Task: estimate the MACE-MPA-0 (machine-learned potential) result for Li3CrO3H3 (R3).
Answer: cell volume V (hexagonal axes, Z = 3) 298.2 Å³ and volume per atom 9.940 Å³

Task: estimate the DFT-r2SCAN result for CaZn2As2 (P-3m1).
Answer: cell volume V 104.1 Å³ and number of atoms in the cell 5

Task: estimate the DFT-PBEsol result for BaRu3Cu2 (P6/mmm).
Answer: cell volume V 100.4 Å³, number of formula units Z 1 and volume per atom 16.73 Å³

Task: estimate the DFT-HSE06 result for TaP2 (P6/mmm).
Answer: cell volume V (3 atoms) 43.20 Å³

Task: estimate the DFT-PBEsol result for B33 ZrNi (Cmcm).
Answer: cell volume V (Z = 4) 129.3 Å³ and volume per atom 16.16 Å³

Task: estimate the r2SCAN+D3 result for zincblende BeTe.
Answer: cell volume V 177.8 Å³ and number of formula units Z 4

Q: What does DFT-r2SCAN give for NaAg3Bi3AuCr16O56 (I4)?
A: The cell volume V is 2360 Å³, the number of formula units Z is 2 and the volume per atom is 14.75 Å³.

Q: What does PET-OMAD-S (machine-learned potential) give for Rb2AuInBr6 (Fm-3m)?
A: The cell volume V is 1277 Å³ and the number of atoms in the cell is 40.